With r2SCAN+rVV10, we obtain for C5H7N5O2S (P2_1/c, monoclinic) an average Bader volume of C of 9.2 Å^3, an average Bader volume of H of 6.5 Å^3, an average Bader volume of O of 18.3 Å^3, an average Bader volume of N of 13.6 Å^3 and an average Bader volume of S of 4.7 Å^3.
With GGA-PBEsol, we obtain for Ca3O7Re2 (I4/mmm, tetragonal) a V/N of 12.3 Å3/atom.
With r2SCAN+rVV10, we obtain for the InTe(110)/DyNiSb(110) interface (remark: this method failed a lab check: work of separation) an interface separation energy of 1.81 J m-2.
With r2SCAN+rVV10, we obtain for BiIn2Pu (P4/mmm, tetragonal) a computed VBM–CBM gap of 0.00 eV.
Calculations on CdO4Sc2 (Fd-3m, cubic) (temperature: 300) with r²SCAN yield a lattice contribution to the thermal conductivity at 300 K, maximized over direction (Boltzmann equation, r2SCAN functional) of 13.61 W/(m·K), an isotropic average of the lattice thermal conductivity tensor at 300 K without isotopic disorder (phonon Boltzmann equation, r2SCAN meta-GGA) of 13.75 W/(m·K), a four-phonon scattering fraction for heat-carrying modes at 300 K from the Boltzmann transport equation with r2SCAN of 4.1 %, a cutoff MFP giving half of the total lattice thermal conductivity at 300 K by the BTE with the r2SCAN meta-GGA of 60.3 nm, a BTE-calculated LTC along the a axis at 300 K using r2SCAN of 13.61 W/(m·K) and a b-axis κ_l at T = 300 K obtained by solving the BTE with the r²SCAN functional of 13.61 W/(m·K).
Calculations on CdF6NaRb (P312, trigonal) with r²SCAN (remark: doubtful: a missing or small moment may come from starting with too little spin, or none) yield a frequency of the lowest Γ-point optical mode (negative values denote imaginary frequencies) of 37.12 cm-1.
With SevenNet-l3i5 (machine-learned potential), we obtain for C2Hf3Mo2N3 (R3m, rhombohedral) a V/N of 11.4 Å3/atom.
Calculations on Ba2O11Te2V2 (P2_1/m, monoclinic) (r2SCAN-optimized structure) with HSE06 with spin-orbit coupling yield a computed VBM–CBM gap of 4.57 eV.